Simulation summary

When the (F_O–P_Si) defect complex in zircon-type HfO4Si is calculated with DFT-r2SCAN (remark: some electrons of F_O–P_Si(-6) may be the host's own; F_O–P_Si(-6) may not be converged; the host may rearrange around F_O–P_Si(-6); the host may rearrange around F_O(-1); some electrons of P_Si(-5) may be the host's own; P_Si(-5) may not be converged), the binding energy for F_O′ + P_Si′′′′′ -> (F_O–P_Si)′′′′′′ (energy released on pairing) is 1.62 eV.
We ran DFT-r2SCAN on the (F_O–Va_O) defect complex in bixbyite In2O3 and found that its binding energy for F_O^{•} + Va_O^{••} -> (F_O–Va_O)^{•••} (energy released on pairing) is -0.67 eV and its binding energy for F_O^{•} + Va_O^{•} -> (F_O–Va_O)^{••} (energy released on pairing) is -0.31 eV.
We ran PBE0 on F on O's site next to N on O's site in rhombohedral LaAlO3 [R-3c] and found that its binding energy for F_O^{•} + N_O^{••••} -> (F_O–N_O)^{•••••} (energy released on pairing) is -0.22 eV, its binding energy for F_O^{•} + N_O^{•••} -> (F_O–N_O)^{••••} (energy released on pairing) is -0.40 eV, its binding energy for F_O^{•} + N_O^{×} -> (F_O–N_O)^{•} (energy released on pairing) is 0.13 eV and its binding energy for F_O^{•} + N_O′ -> (F_O–N_O)^{×} (energy released on pairing) is 0.20 eV.
When F on O's site next to a vacancy of La in hexagonal La2O3 [P-3m1] is calculated with DFT-HSE06 (remark: F_O–v_La can rearrange into a lower defect), the binding energy for F_O^{•} + Va_La′′′ -> (F_O–Va_La)′′ (energy released on pairing) is 0.62 eV and the binding energy for F_O′ + Va_La′′′ -> (F_O–Va_La)′′′′ (energy released on pairing) is 0.19 eV.
We ran DFT-HSE06 on the (C_N–O_N) defect complex in wurtzite AlN [P6_3mc] (remark: C_N(+5) may not be converged) and found that its binding energy for Fermi energy at the valence band edge (energy released on pairing) is -1.31 eV.
When the (Ta_Sn–Va_Sn) defect complex in rutile O2Sn is calculated with PBE0 (remark: Ta_Sn–v_Sn(+1) can rearrange into a lower defect; the host may rearrange around Ta_Sn–v_Sn(+1); Ta_Sn–v_Sn can rearrange into a lower defect; v_Sn(0) can rearrange into a lower defect; the host may rearrange around v_Sn(0); v_Sn can rearrange into a lower defect), the binding energy for Ta_Sn^{•} + Va_Sn^{×} -> (Ta_Sn–Va_Sn)^{•} (energy released on pairing) is 1.50 eV.
We ran DFT-r2SCAN on the (Va_Be–Va_O) defect complex in α-BeO (remark: v_Be–v_O(-4) is lower with its parts further apart; v_Be–v_O(-4) may not be converged) and found that its binding energy for Va_Be′′ + Va_O′′ -> (Va_Be–Va_O)′′′′ (energy released on pairing) is -1.71 eV.
When the (Va_Zn–H_i) defect complex in wurtzite OZn [P6_3mc] is calculated with DFT-HSE06, the binding energy for Fermi energy at the valence band edge (energy released on pairing) is 1.42 eV, the binding energy for Fermi energy at mid-gap (energy released on pairing) is 2.71 eV, the binding energy for Fermi energy at the conduction band edge (energy released on pairing) is 2.71 eV and the binding energy for neutral defects (energy released on pairing) is 4.06 eV.